{"compound": "V3AsTe3", "space_group": "P63/m", "method": "DFT-r2SCAN", "vibrational entropy (50 K) [J/(mol K)]": 25.2, "vibrational entropy (100 K) [J/(mol K)]": 81.2, "vibrational entropy (200 K) [J/(mol K)]": 174.3, "vibrational entropy (298 K) [J/(mol K)]": 238.0, "vibrational entropy (600 K) [J/(mol K)]": 355.6, "vibrational entropy (1000 K) [J/(mol K)]": 444.5}
{"compound": "Al5TaTi4", "space_group": "P4/mmm", "method": "DFT-r2SCAN", "energy above hull [meV/atom]": 16, "cohesive energy [eV/atom]": 4.88, "states at Fermi level [per eV per atom]": 0.70, "unenhanced Sommerfeld coefficient [mJ/(mol K²)]": 16.5, "density [g/cm³]": 5.21, "formation energy with spin-orbit coupling [eV/atom]": -0.411}
{"compound": "RuCoBa2O6", "space_group": "C2/m", "method": "r2SCAN+U", "isochoric heat capacity (50 K) [J/(mol K)]": 40, "isochoric heat capacity (100 K) [J/(mol K)]": 92, "isochoric heat capacity (200 K) [J/(mol K)]": 163, "isochoric heat capacity (298 K) [J/(mol K)]": 200, "isochoric heat capacity (600 K) [J/(mol K)]": 234, "isochoric heat capacity (1000 K) [J/(mol K)]": 244}
{"compound": "Mg6Y3ScCo4", "space_group": "Cm", "method": "PBEsol+DMFT", "electronic heat capacity coefficient γ [mJ/(mol K²)]": 34.75}
{"compound": "Al8Mn4Eu", "space_group": "I4/mmm", "method": "DFT-r2SCAN", "energy above hull [meV/atom]": 12, "cohesive energy [eV/atom]": 3.69, "states at Fermi level [per eV per atom]": 0.50, "unenhanced Sommerfeld coefficient [mJ/(mol K²)]": 15.3, "density [g/cm³]": 4.70}
{"compound": "VSc4P5", "space_group": "Immm", "method": "PBEsol+DMFT", "electronic heat capacity coefficient γ [mJ/(mol K²)]": 39.90}
{"compound": "cubic Sn2K2O3", "method": "DFT-r2SCAN", "vibrational entropy (50 K) [J/(mol K)]": 25.2, "vibrational entropy (100 K) [J/(mol K)]": 77.0, "vibrational entropy (200 K) [J/(mol K)]": 161.7, "vibrational entropy (298 K) [J/(mol K)]": 220.5, "vibrational entropy (600 K) [J/(mol K)]": 333.9, "vibrational entropy (1000 K) [J/(mol K)]": 421.4}
{"compound": "IrNaAs", "space_group": "P4/nmm", "method": "DFT-r2SCAN", "energy above hull [meV/atom]": 20, "cohesive energy [eV/atom]": 4.12, "states at Fermi level [per eV per atom]": 0.64, "unenhanced Sommerfeld coefficient [mJ/(mol K²)]": 4.53, "density [g/cm³]": 8.41, "formation energy with spin-orbit coupling [eV/atom]": -0.417}